When MgZn5S3Te3 in P3m1 is calculated with vdW-DF3-opt1, the unit cell volume is 291.0 Å³, the number of formula units Z is 1 and the volume per atom is 24.25 Å³. When Ge2Sc2Te5 in P-3m1 is calculated with DFT-LDA, the unit cell volume is 244.3 Å³ and the number of formula units Z is 1. When Ac2NpO5 in C2/c is calculated with r2SCAN+U, the unit cell volume is 569.9 Å³ and the number of atoms in the cell is 32. We ran MACE-MPA-0 (machine-learned potential) on Ti3Ge in Cmcm and found that its unit-cell volume is 255.2 Å³, its number of atoms in the cell is 16 and its volume per atom is 15.95 Å³. When Mg2ZrSnO6 in P4/mmm is calculated with DFT (PBE), the unit cell volume is 133.6 Å³, the number of formula units Z is 1 and the volume per atom is 13.36 Å³. We ran DFT-LDA on hexagonal Laves phase Be2Mo and found that its unit cell volume (12 atoms) is 120.3 Å³. We ran r2SCAN meta-GGA on Ba3SrHf4O12 in Amm2 and found that its cell volume (40 atoms) is 575.2 Å³ and its volume per atom is 14.38 Å³. When Na2AuAs in Cmcm is calculated with rev-vdW-DF2, the unit cell volume (16 atoms) is 359.8 Å³ and the volume per atom is 22.49 Å³. When MnSbTe2I in P3m1 is calculated with r2SCAN+rVV10, the unit cell volume is 159.0 Å³ and the number of formula units Z is 1. We ran DFT (PBEsol) on MoAl5 in P321 and found that its unit cell volume (60 atoms) is 910.2 Å³ and its volume per atom is 15.17 Å³. When Pb2Pt3O8 in C2/m is calculated with r2SCAN+rVV10, the unit-cell volume is 375.4 Å³ and the number of atoms in the cell is 26. We ran GAM on cadmium sulfide in P42/mnm and found that its unit cell volume is 226.1 Å³ and its number of atoms in the cell is 8. We ran DFT (PBEsol) on CaPtSn in P4/nmm and found that its unit-cell volume (6 atoms) is 142.6 Å³. We ran DFT (PBEsol) on Ba4Cd2AsP3 in Cm and found that its volume of the unit cell is 605.0 Å³ and its number of atoms in the cell is 20. We ran MACE-MPA-0 (machine-learned potential) on TaAgAl in Imma and found that its unit cell volume (12 atoms) is 197.2 Å³. We ran r2SCAN+D3(BJ) on CdPSe3 in R-3 and found that its unit cell volume (hexagonal axes) is 742.1 Å³ and its number of atoms in the cell is 30.